Computed values

4-fold vacancy in HfO2 (Δμ(O) = −1 eV) by VASP (PBEsol, Makov-Payne) -> relaxation energy of the first added electron 1.11 eV, E_opt of the first trapped electron 2.94 eV, binding energy E_bind 0.000 eV